Calculated properties

r2SCAN predicts that monoclinic rubidium thallium erbium fluoride Rb<sub>2</sub>TlErF<sub>6</sub> (space group P2<sub>1</sub>/c) has an electron effective mass m<sub>e</sub>* along the b direction of 1.4 m_e, an effective mass m<sub>n</sub>* for electrons 4° away from the c axis of 1.6 m_e and an electron mass in a direction 4° away from the perpendicular to the b–c plane of 1.7 m_e.
r2SCAN+rVV10 predicts that C18H10N2SSe (space group Pmn21) has a conduction-band effective mass along c of 3.2 m_e, a conduction-band effective mass along a of 5.1 m_e and an electron effective mass m<sub>e</sub>* along the b direction of 8.9 m_e.
r2SCAN+rVV10 gives triclinic C<sub>8</sub>H<sub>5</sub>Mn<sub>2</sub>NO<sub>8</sub> (space group P-1) a conduction-band effective mass along a of 6.7 m_e.
r2SCAN+rVV10 gives rhombohedral potassium neptunium plutonium sulfide K<sub>3</sub>NpPu<sub>3</sub>S<sub>8</sub> (space group R-3m) an electron mass m* in the basal (ab) plane of 2.5 m_e.
r2SCAN+U gives Li4Mn3FeO8 (space group R-3m) an electron mass m* in the basal (ab) plane of 3.2 m_e and a conduction-band effective mass along c of 3.9 m_e.
r2SCAN predicts that BaSn(OH)6 (space group P21/c) has an effective mass m<sub>n</sub>* for electrons 2° away from the c axis of 0.46 m_e, an electron mass in a direction 2° away from the perpendicular to the b–c plane of 0.48 m_e and an electron effective mass m<sub>e</sub>* along the b direction of 0.48 m_e.
r2SCAN+rVV10 gives δ-PbRbI<sub>3</sub> an electron effective mass m<sub>e</sub>* along the b direction of 0.23 m_e, a conduction-band effective mass along a of 0.87 m_e and a conduction-band effective mass along c of 32 m_e.
r2SCAN+U predicts that monoclinic Li<sub>2</sub>CrCO<sub>7</sub>P (space group P2<sub>1</sub>) has an electron effective mass m<sub>e</sub>* along the b direction of 6.3 m_e.